formula & space group & method & unit cell volume (76 atoms) [Å³] & volume per atom [Å³] \\
\hline
Bi4Ti3O12 (bismuth titanate) & Cc, No. 9 & hybrid DFT (HSE06) & 982.7 & 12.93 \\